First-principles data

formula	symmetry	method	result
orthorhombic Ra₄GeSiSe₈	Pmc2₁	r2SCAN+rVV10	cell volume (28 atoms) 879.8 Å³; volume per atom 31.42 Å³
hexagonal W₂Se₃S	P-6m2	r2SCAN+rVV10	cell volume 239.9 Å³; number of formula units Z 2
orthorhombic PtPd₂Fe	Fmmm	DFT-PBE	cell volume (32 atoms) 470.8 Å³
cubic magnesium dioxide	Pa-3	r2SCAN+rVV10	cell volume (12 atoms) 111.5 Å³
trigonal Ta₃NbCN₃	P3m1	PET-OMat-S (machine-learned potential)	cell volume 89.03 Å³; number of atoms in the cell 8
hexagonal Ti₅NaO₄	P6₃/mmc	r2SCAN+rVV10	cell volume 226.2 Å³; number of atoms in the cell 20
tetragonal PbZn₂Se₄	I-4	DFT-r2SCAN	cell volume 369.9 Å³; number of atoms in the cell 14
cubic SnLa₃	Pm-3m	PET-OMat-S (machine-learned potential)	cell volume 128.2 Å³; number of atoms in the cell 4
rhombohedral iron dichloride	R-3m	rev-vdW-DF2	cell volume (hexagonal axes) 183.0 Å³; number of atoms in the cell 9
Zr3Co8Cu	R-3m	DFT-r2SCAN	cell volume (hexagonal axes, Z = 3) 483.1 Å³
orthorhombic Ga₂NP	Pmn2₁	DFT-HSE06	cell volume (Z = 2) 122.7 Å³
trigonal Pb₃SiO₈	P3₂21	DFT-r2SCAN	cell volume (36 atoms) 450.7 Å³
MgCdZn3S5	R3m	PET-OMat-S (machine-learned potential)	cell volume (hexagonal axes, 30 atoms) 656.9 Å³; volume per atom 21.90 Å³
EuRe4B4	P42/n	DFT-r2SCAN	cell volume (Z = 2) 233.3 Å³
Ni5InP	P4/mmm	r2SCAN+rVV10	cell volume (Z = 1) 84.08 Å³; volume per atom 12.01 Å³
hexagonal Ta₂SrBa₃O₉	P6₃/m	DFT-HSE06	cell volume 496.9 Å³; number of formula units Z 2
monoclinic SnSi₃S₈	C2	N12	cell volume 566.4 Å³; number of atoms in the cell 24
tetragonal Sn₃NiBa	I4mm	DFT-r2SCAN	cell volume (Z = 2) 256.2 Å³; volume per atom 25.62 Å³
BiAsO4	Pbcn	SevenNet-0 (machine-learned potential)	cell volume (24 atoms) 326.4 Å³
Na2TiN2	P-3m1	r2SCAN+SOC	cell volume (Z = 1) 74.85 Å³
orthorhombic Ag₂ClF₂	Fddd	SevenNet-l3i5 (machine-learned potential)	cell volume (Z = 8) 720.4 Å³
rhombohedral InLaO₂	R-3m	DFT-r2SCAN	cell volume (hexagonal axes, Z = 3) 230.6 Å³
trigonal Ru₃Co	P-3m1	DFT-r2SCAN	cell volume (Z = 2) 103.6 Å³
hexagonal vanadium(III) nitride	P6₃/mmc	DFT-r2SCAN	cell volume (4 atoms) 34.48 Å³